DFT results

In(101)/NiO(100) stack | r2SCAN+rVV10 | shortest interatomic distance across the interface: 2.39 Å | interface dipole: 0.112 eV
Na3Tl3HgBr8 (R-3m) | r2SCAN+rVV10 | principal EFG component Vzz at the Na site: 0.158 ×10²¹ V/m² | asymmetry parameter of the electric field gradient at Na: 0.19 | absolute value of the nuclear quadrupole coupling constant of sodium: 0.398 MHz | Na NQR frequency ν_NQR (highest line): 0.200 MHz | principal EFG component Vzz at the Tl site: -6.59 ×10²¹ V/m²
Hg3ZrS2Cl6 (P21/c, monoclinic) | r2SCAN+rVV10 | heat capacity per unit mass at constant volume and 298 K: 0.289 J/(g K)
P-3m1 TiS2(0001) on I4/mcm TlSe(110) | r2SCAN+rVV10 with HSE06 band edges | hole barrier from TiS2 into TlSe: -0.445 eV | electron barrier from TlSe into TiS2: -0.353 eV
ordered BaBr1.5Cl0.5 (P-4m2, tetragonal) | DFT-HSE06 | calculated Eg^dir: 5.97 eV | calculated band gap including spin-orbit coupling: 5.84 eV
Ta2B(101)/cubic TaN(100) stack, fit 2 | r2SCAN+rVV10 | work of separation: 3.29 J/m2 | shortest interatomic distance across the interface: 2.03 Å | work function difference (Ta2B minus TaN): 0.848 eV
Ag6Mo2O7ClF3 (P3m1, trigonal), p-type transport | r2SCAN with spin–orbit coupling | max. power factor/τ (T = 300 K): 12 ×10¹⁰ W/(m K² s) | max. power factor/τ (T = 600 K): 18 ×10¹⁰ W/(m K² s) | max. power factor/τ (T = 900 K): 21 ×10¹⁰ W/(m K² s)
Hf3Fe8Sn (R3m, rhombohedral) | DFT-r2SCAN | bulk modulus K: 157 GPa
TlCr2Br6 (P-31m, trigonal) | r2SCAN+U+rVV10 | absolute value of the spin moment μS at the Cr site (SOC included): 3.29 μB | net spin moment with SOC: 7.00 μB per formula unit
HfTi2C3 (Immm), (010) surface | DFT-r2SCAN | surface energy γ: 1.76 J/m2
InSnF3 (Cm, monoclinic) | r2SCAN+rVV10 (remark: without LO-TO splitting) | highest-frequency Γ mode without LO–TO splitting: 400 cm^-1
Y2FeCuC (P4/mmm) | DFT-r2SCAN | largest sphere-integrated spin magnetic moment: 1.92 μB
ordered MgSe0.5Te0.5 (R-3m, rhombohedral) | LAK | cell volume per atom: 23.9 A^3/atom
CsRbTiTe3 (C2/m, monoclinic) | r2SCAN+rVV10 | principal EFG component Vzz at the Cs site: 3.37 ×10²¹ V/m² | asymmetry parameter of the electric field gradient at Cs: 0.90 | absolute value of the nuclear quadrupole coupling constant of cesium: 0.280 MHz | Cs NQR frequency ν_NQR (highest line): 0.055 MHz | principal EFG component Vzz at the Rb site: -1.97 ×10²¹ V/m² | asymmetry parameter of the electric field gradient at Rb: 0.54
Ni2Cu4Sn5 (C2/c, monoclinic) | DFT-r2SCAN | magnetic moment: 0.00 μ_B/atom
CaAg2GeSe4 (Pmn21, orthorhombic) | DFT-HSE06 | calculated band gap: 1.89 eV